Simulation summary

crystal	symmetry	functional	remark	result
LaPS	Pnma, #62	HSE06 hybrid DFT	-	cell volume V 552.2 Å³; number of formula units Z 8
PdK2As	Cmcm, #63	DFT (PBEsol)	-	unit cell volume 434.4 Å³; number of formula units Z 4
Al6GaPAs6	Cm, #8	DFT (PBEsol)	-	unit-cell volume (Z = 2) 630.7 Å³; volume per atom 22.52 Å³
Mg3IrAu2	P4/mmm	PET-OMat-S (machine-learned potential)	-	unit cell volume 102.0 Å³; number of formula units Z 1; volume per atom 17.00 Å³
WY6O12	R-3, #148	PET-MAD-S 1.6 (machine-learned potential)	-	unit cell volume (hexagonal axes) 769.9 Å³; number of formula units Z 3
Rh3HoB	Pm-3m, #221	r2SCAN meta-GGA	-	unit cell volume 71.95 Å³; number of atoms in the cell 5
K2RaNb2O7	I4/mmm	r2SCAN meta-GGA	-	unit cell volume (Z = 2) 360.2 Å³; volume per atom 15.01 Å³
CuAlSe2	P42/m	DFT-LDA	-	volume of the unit cell 186.7 Å³; number of formula units Z 2
TaCl4	C2/m	PET-OMATPES (a learned potential that was trained on r2SCAN), at its own relaxed structure and not DFT's	-	unit cell volume 520.6 Å³; number of formula units Z 4
Co2MoHfSi2	Pmc2_1, #26	PET-MAD-S 1.6 (machine-learned potential)	-	cell volume 158.7 Å³; number of formula units Z 2
Na3Ta2NbO9	Cmmm	r2SCANh	-	unit cell volume (30 atoms) 365.7 Å³
Au3Na2KAs2	R-3m, #166	HSE06 hybrid DFT	-	volume of the unit cell (hexagonal axes, 24 atoms) 591.1 Å³
SrAg2GaGe	I4mm	r2SCAN+D3(BJ)-ATM	-	unit-cell volume 212.9 Å³; number of atoms in the cell 10
ordered PbS0.5Te0.5	P4/mmm, #123	SevenNet-l3i5 (machine-learned potential)	-	unit cell volume (4 atoms) 126.1 Å³
TaK3Te4	R3c, #161	DFT (PBE)	-	unit-cell volume (hexagonal axes) 1958 Å³; number of atoms in the cell 48
AgAuK2S2	C2/m, #12	SevenNet-l3i5 (machine-learned potential)	-	unit cell volume (12 atoms) 396.5 Å³
Sn7Ir3	Im-3m, #229	SevenNet-l3i5 (machine-learned potential)	-	unit cell volume (40 atoms) 862.9 Å³
AgPd3Hf2	P4mm, #99	DFT-LDA	-	unit-cell volume 97.75 Å³; number of formula units Z 1
hexagonal neodymium(III) phosphate	-	r2SCAN meta-GGA	-	cell volume 279.9 Å³; number of atoms in the cell 18; volume per atom 15.55 Å³
Cd2GeSe4	I-42m, #121	DFT (PBEsol)	-	volume of the unit cell (Z = 2) 384.9 Å³
NiPt2Cr	P4/mmm, #123	DFT (PBEsol)	-	unit-cell volume 52.99 Å³; number of formula units Z 1
NaTe	R3m	HSE06 hybrid DFT	-	unit cell volume (hexagonal axes) 389.5 Å³; number of atoms in the cell 12; volume per atom 32.46 Å³
BiGaWO6	P312	PET-OMAD-S+D3(BJ) (machine-learned potential)	-	unit-cell volume 112.0 Å³; number of formula units Z 1; volume per atom 12.44 Å³
AlMgIrTi	F-43m, #216	rVV10	-	conventional cell volume (16 atoms) 246.9 Å³; volume per atom 15.43 Å³
rutile chromium(IV) oxide	-	PET-OMat-S (machine-learned potential)	not the ground state	unit-cell volume 59.93 Å³; number of atoms in the cell 6; volume per atom 9.988 Å³
Ga2Ba3O6	R-3c, #167	HSE06 hybrid DFT	-	cell volume (hexagonal axes, 66 atoms) 1194 Å³
GeSnO4	P2_1/c, #14	rigid-ion Morse (force field)	-	conventional cell volume 127.4 Å³; number of formula units Z 2; volume per atom 10.62 Å³
HfTaSi	P3_212, #153	PET-OMat-S (machine-learned potential)	-	unit cell volume 160.0 Å³; number of formula units Z 3; volume per atom 17.78 Å³
WRuO6	P4/m, #83	r2SCAN+rVV10	-	cell volume V (8 atoms) 100.8 Å³
Sc2TeSe	P4/mmm, #123	DFT (PBEsol)	-	cell volume V 88.98 Å³; number of formula units Z 1
RbCN	Pmmn, #59	r2SCAN meta-GGA	-	unit-cell volume 157.9 Å³; number of formula units Z 2
GaScCO	R-3m, #166	SevenNet-0 (machine-learned potential)	-	cell volume V (hexagonal axes, Z = 6) 291.1 Å³